First-principles data

## KLiZnH4 (P63)
r2SCAN meta-GGA results
distance to the convex hull: 0.0 meV atom⁻¹
atomization energy per atom: 2.20 eV/atom
calculated density: 1.93 g/cc

## Rb6CaBr8 (R-3)
r2SCAN+rVV10 results
distance to the convex hull: 26 meV atom⁻¹
atomization energy per atom: 3.31 eV/atom
calculated density: 3.54 g/cc

## potassium cerium cadmium bromide (KCeCdBr6) (P-31c, No. 163)
r2SCAN+U results
distance to the convex hull: 33 meV atom⁻¹
calculated density: 3.83 g/cc

## C12H16FNO4 (P-1, No. 2)
r2SCAN+rVV10 results
distance to the convex hull: 223 meV atom⁻¹
atomization energy per atom: 4.68 eV/atom
calculated density: 1.50 g/cc

## UCeH2Cl4 (P-6m2, No. 187)
r2SCAN+rVV10 results
distance to the convex hull: 37 meV atom⁻¹
atomization energy per atom: 4.42 eV/atom
calculated density: 5.00 g/cc
ΔH_f (incl. SOC): -1.870 eV/atom

## rubidium lead plutonium oxide (Rb2PbPu3O12) (R-3m, No. 166)
r2SCAN meta-GGA results
distance to the convex hull: 62 meV atom⁻¹
atomization energy per atom: 4.98 eV/atom
calculated density: 6.99 g/cc
ΔH_f (incl. SOC): -2.368 eV/atom

## RhSi3P3 (P21, No. 4)
r2SCAN meta-GGA results
distance to the convex hull: 26 meV atom⁻¹
atomization energy per atom: 4.70 eV/atom
calculated density: 4.00 g/cc

## manganese zirconium oxide (MnZrO3) (P63cm, No. 185)
r2SCAN+U results
distance to the convex hull: 10 meV atom⁻¹
calculated density: 5.28 g/cc

## NO3Br (P212121, No. 19)
r2SCAN+rVV10 results
distance to the convex hull: 40 meV atom⁻¹
atomization energy per atom: 3.08 eV/atom
calculated density: 3.09 g/cc

## Tb6Cs2N2Te7 (C2/m, No. 12)
r2SCAN+rVV10 results
remark: 4f levels left out
distance to the convex hull: 0.0 meV atom⁻¹
calculated density: 6.40 g/cc
ΔH_f (incl. SOC): -1.760 eV/atom

## barium tin vanadium fluoride (BaSnVF6) (P1, No. 1)
r2SCAN+U results
distance to the convex hull: 107 meV atom⁻¹
calculated density: 5.08 g/cc
ΔH_f (incl. SOC): -3.158 eV/atom

## francium chromium fluoride (Fr3CrF6) (Fm-3m, No. 225)
r2SCAN+U results
distance to the convex hull: 0.0 meV atom⁻¹
calculated density: 6.31 g/cc
ΔH_f (incl. SOC): -3.044 eV/atom

## C4H16In2N2Sb2Se7 (C2/c, No. 15)
r2SCAN+rVV10 results
distance to the convex hull: 27 meV atom⁻¹
atomization energy per atom: 3.57 eV/atom
calculated density: 3.62 g/cc
ΔH_f (incl. SOC): -0.311 eV/atom

## C13H8F2N4S (C2/c, No. 15)
r2SCAN+rVV10 results
distance to the convex hull: 404 meV atom⁻¹
atomization energy per atom: 5.12 eV/atom
calculated density: 1.57 g/cc

## Zn3As2O6 (P21/c)
r2SCAN meta-GGA results
distance to the convex hull: 0.0 meV atom⁻¹
atomization energy per atom: 3.99 eV/atom
calculated density: 4.33 g/cc
expt.: Zn3As2O6 (reinerite, Pbam): density = 4.27 g/cm³ (specific gravity)

## potassium sodium tantalum sulfide (KNa2TaS4) (Pmn21, No. 31)
r2SCAN+rVV10 results
distance to the convex hull: 24 meV atom⁻¹
atomization energy per atom: 4.34 eV/atom
calculated density: 3.20 g/cc
ΔH_f (incl. SOC): -1.361 eV/atom

## Li6CuCl8 (I4/mmm)
r2SCAN meta-GGA results
distance to the convex hull: 15 meV atom⁻¹
atomization energy per atom: 3.38 eV/atom
calculated density: 2.43 g/cc

## FrInO2 (I-42d)
r2SCAN meta-GGA results
distance to the convex hull: 1 meV atom⁻¹
calculated density: 7.01 g/cc
ΔH_f (incl. SOC): -1.625 eV/atom

## indium tantalum bromide (In2TaBr6) (P-1, No. 2)
r2SCAN+rVV10 results
distance to the convex hull: 67 meV atom⁻¹
atomization energy per atom: 3.38 eV/atom
calculated density: 5.29 g/cc
ΔH_f (incl. SOC): -0.875 eV/atom

## C4H5N5O4 (Pc, No. 7)
r2SCAN+rVV10 results
distance to the convex hull: 564 meV atom⁻¹
atomization energy per atom: 4.43 eV/atom
calculated density: 1.84 g/cc

## Mn2GeSe4 (I-42m)
r2SCAN+rVV10 results
distance to the convex hull: 23 meV atom⁻¹
atomization energy per atom: 3.75 eV/atom
calculated density: 4.62 g/cc
expt.: Mn2GeSe4 (orthorhombic): density = 5.062 g/cm³ (X-ray density from lattice parameters)

## C16H13ClO2 (P21, No. 4)
r2SCAN+rVV10 results
distance to the convex hull: 222 meV atom⁻¹
atomization energy per atom: 5.14 eV/atom
calculated density: 1.46 g/cc

## rubidium cerium cadmium sulfide (RbCeCdS3) (Cmcm, No. 63)
r2SCAN+rVV10 results
distance to the convex hull: 29 meV atom⁻¹
atomization energy per atom: 4.27 eV/atom
calculated density: 4.24 g/cc

## RbV5S8 (Cm)
r2SCAN meta-GGA results
distance to the convex hull: 0.0 meV atom⁻¹
atomization energy per atom: 4.71 eV/atom
calculated density: 3.81 g/cc